{"compound": "silicon disulfide", "space_group": "P21/c, monoclinic", "system": "negative charge carriers (e⁻)", "method": "r2SCAN + SOC", "Seebeck coefficient at 300 K and a carrier concentration of 1e+18 cm⁻³ [uV/K]": -435, "Seebeck coefficient at 300 K and a carrier concentration of 1e+19 cm⁻³ [uV/K]": -243, "Seebeck coefficient at 300 K and a carrier concentration of 1e+20 cm⁻³ [uV/K]": -99, "Seebeck coefficient at 300 K and a carrier concentration of 1e+21 cm⁻³ [uV/K]": -63}
{"compound": "Sc-Au-Al compound Sc5AuAl4", "space_group": "P4/mmm, tetragonal", "method": "r2SCAN", "optical absorption per unit volume of a small spherical particle in water between 400 and 700 nm [μm²/μm³]": 16, "optical absorption per unit volume of a small spherical particle in water between 700 and 1350 nm [μm²/μm³]": 4.4}
{"compound": "CdPdRh2O6 (cadmium palladium rhodium oxide)", "space_group": "Cmmm, orthorhombic", "method": "r2SCAN", "Re εr at 633 nm wavelength": 8.5, "imaginary part of the dielectric constant at a wavelength of 633 nm": 3.1}
{"compound": "Pd4InSb3 (palladium indium antimonide)", "space_group": "Imm2, orthorhombic", "method": "r2SCAN", "density of states at the Fermi energy including spin-orbit interaction [per eV per atom]": 0.38}
{"compound": "SrAg5(10-10)/tantalum phosphide (001)", "method": "r2SCAN+rVV10", "shortest interatomic distance across the interface [Å]": 2.59, "ΔΦ (SrAg5 relative to TaP) [eV]": -0.376}
{"compound": "Ca2Pd3As", "space_group": "R-3m", "method": "PBEsol", "B0 [GPa]": 100}
{"compound": "Ti6O11(OH)2", "space_group": "C2/m", "method": "r2SCAN", "effective mass of holes at an angle of 20° to [10−1] [m_e]": 9.4, "b-axis hole mass mh,b [m_e]": 13, "effective mass of holes at an angle of 6° to [101] [m_e]": 19}
{"compound": "Sr-Au-Al compound Sr3Au4Al4", "space_group": "Immm, orthorhombic", "method": "r2SCAN", "Sr 4d contribution to N(EF) in states per eV per Sr atom": 0.48, "Au 5d contribution to N(EF) in states per eV per Au atom": 0.059, "Al 3p contribution to N(EF) in states per eV per Al atom": 0.36}
{"compound": "monoclinic perovskite bismuth scandate", "method": "r2SCAN", "conduction-band density-of-states effective mass [m_e]": 0.56, "effective density of states for electrons at T = 300 K [per cm³]": 1.1e+19, "energy separation to the next conduction band [eV]": 0.67, "valence-band hole effective mass [m_e]": 3.2, "hole density-of-states effective mass [m_e]": 5.3, "valence-band effective DOS at 300 K [per cm³]": 3e+20}
{"compound": "Rh-Ir compound Rh2Ir", "space_group": "I4/mmm, tetragonal", "method": "r2SCAN", "R(450 nm) [%]": 77, "R(550 nm) [%]": 82, "R(633 nm) [%]": 80, "R(650 nm) [%]": 80}
{"compound": "C6H5NO3", "space_group": "P21/m", "system": "at 1 GPa", "method": "TPSS", "average electron effective mass [m_e]": 2.30}
{"compound": "Ca2Ag3InAl4", "space_group": "P-4m2", "method": "r2SCAN", "shear modulus μ [GPa]": 24.8, "modulus of elasticity [GPa]": 66.2, "Poisson's ratio (μ)": 0.33, "mass per unit volume [g/cm3]": 4.89, "B [GPa]": 66.6, "universal elastic anisotropy index": 0.50}
{"compound": "Ba2CaMgAl2F14", "space_group": "C2/c, monoclinic", "system": "T = 300 K", "method": "r2SCAN", "cubic-to-harmonic force ratio in percent at classical thermal displacements": 17, "percentage contribution of four-phonon processes to the scattering of heat-carrying phonons": 9, "percent of lattice heat conduction due to interband phonon tunneling": 30}
{"compound": "SrInPuO6 (strontium indium plutonium oxide)", "space_group": "P-31c, trigonal", "method": "r2SCAN", "atomic volume [Å³/atom]": 15.6}
{"compound": "Ce2SF4", "space_group": "R-3m, rhombohedral", "method": "HSE06", "largest magnitude of the magnetisation integrated over one Ce-centred atomic sphere [Bohr magnetons]": 0.95}
{"compound": "ScTi2B6 (scandium titanium boride)", "space_group": "P6/mmm, hexagonal", "method": "r2SCAN", "R(450 nm) [%]": 48, "R(550 nm) [%]": 53, "R(633 nm) [%]": 49, "R(650 nm) [%]": 49}
{"compound": "Sn2GeS4", "space_group": "P21/c", "method": "r2SCAN+rVV10", "ΔE_hull [meV atom⁻¹]": 22, "cohesive energy [eV per atom]": 3.78, "mass per unit volume [g/cm3]": 4.17, "formation enthalpy with spin-orbit coupling [eV per atom]": -0.444}
{"compound": "NaTlSnF6 (sodium thallium tin fluoride)", "space_group": "P312, trigonal", "method": "r2SCAN", "atomic volume [Å³/atom]": 18.5}
{"compound": "Nb-Ir-Zn compound NbIrZn", "space_group": "P-62m, hexagonal", "system": "Li incorporated on the Zn sublattice, 1 of 9 replaced", "method": "r2SCAN", "unit-cell edge length a [Å]": 7.423, "cell length c [Å]": 2.865, "average bond length at the dopant site (12 nearest neighbors) [Å]": 2.771, "change in cell volume per atom [%]": -0.304}
{"compound": "Fe3Ge (iron germanide)", "space_group": "Pmmn, orthorhombic", "method": "r2SCAN", "optical absorption per unit volume of a small spherical particle in water between 400 and 700 nm [μm²/μm³]": 17, "optical absorption per unit volume of a small spherical particle in water between 700 and 1350 nm [μm²/μm³]": 5.5}
{"compound": "Ti-Cr-Ni-Al compound TiCrNiAl", "space_group": "F-43m, cubic", "system": "under uniaxial strain of -2.4% in the [001] direction", "method": "AM05", "atomic volume [Å³/atom]": 12.7}
{"compound": "ZnNi2O4 (zinc nickel oxide)", "space_group": "P1, triclinic", "method": "HSE06", "largest magnitude of the magnetisation integrated over one Ni-centred atomic sphere [Bohr magnetons]": 1.69, "largest magnitude of the magnetisation integrated over one O-centred atomic sphere [Bohr magnetons]": 0.16}
{"compound": "BaSrCuTe3 (barium strontium copper telluride)", "space_group": "Cmcm, orthorhombic", "method": "r2SCAN+rVV10", "L* value": 48, "CIE 1976 a* coordinate": -4, "b* coordinate in CIELAB colour space": -12, "C* (CIELAB color)": 13}
{"compound": "Ba2Y(CO3)2F3", "space_group": "Pbcn, orthorhombic", "system": "O vacancy, 8d: 0.2, 0.12, 0.86", "method": "r2SCAN with HSE06 band edges", "remark": "further charges may be stable", "(2+/1+) CTL above the VBM [eV]": 2.41, "(2+/1+) CTL below the CBM [eV]": 4.96, "(1+/0) CTL above the VBM [eV]": 2.95, "(1+/0) CTL below the CBM [eV]": 4.41, "(0/1-) CTL above the VBM [eV]": 6.23, "(0/1-) CTL below the CBM [eV]": 1.14}
{"compound": "Si4Ge3Sn", "space_group": "Pmm2, orthorhombic", "system": "neutral Sn vacancy, relative to the pure elements, supercell of 32 atoms", "method": "PBEsol", "formation enthalpy [eV]": 2.71}
{"compound": "ThNi5", "space_group": "P6/mmm", "system": "neutral Th vacancy, Th-rich", "method": "r2SCAN", "formation energy before relaxation [eV]": 5.63, "ΔM_net [Bohr magnetons]": 2.1}
{"compound": "Ta-Mn-Al compound Ta2Mn3Al", "space_group": "P63/mmc, hexagonal", "method": "r2SCAN", "imaginary part of the interband dielectric function at 3 eV": 19, "imaginary part of the interband dielectric function at 5 eV": 9.3}
{"compound": "Pd-Mn-Al compound Pd2MnAl", "space_group": "P4/mmm, tetragonal", "method": "r2SCAN", "Pd 4d contribution to N(EF) in states per eV per Pd atom": 0.15, "Mn 3d contribution to N(EF) in states per eV per Mn atom": 0.16, "Al 3p contribution to N(EF) in states per eV per Al atom": 0.30}
{"compound": "L12 lanthanum tristannide(2 1 1) surface", "space_group": "Pm-3m, cubic", "method": "r2SCAN", "work function [eV]": 3.63}
{"compound": "RbRaF6 (rubidium radium fluoride)", "space_group": "Pm-3, cubic", "system": "under uniaxial strain of -2% in the [001] direction", "method": "r2SCAN", "remark": "without LO-TO splitting", "highest Γ-point phonon frequency [1/cm]": 314}
{"compound": "sinoite (disilicon dinitride oxide)", "system": "H in an interstitial position", "method": "r2SCAN, against HSE06's band edges", "depth of the donor charge transition level from the CBM [eV]": 2.75, "depth of the deepest CTL from the closest band edge [eV]": 2.75, "EA − EV [eV]": 3.86, "defect formation energy of interstitial hydrogen in the +1 charge state for EF at the top of the valence band [eV]": -1.12}
{"compound": "Li2NiO2 (lithium nickel oxide)", "space_group": "Immm, orthorhombic", "method": "r2SCAN+U", "electron polaron coupling constant α": 2.02, "electron polaron binding energy [meV]": 164, "polaron mass for electrons [m_e]": 2.4, "valence-band Fröhlich constant": 3.01, "hole-polaron binding energy Eb [meV]": 247, "average LO phonon energy [meV]": 80}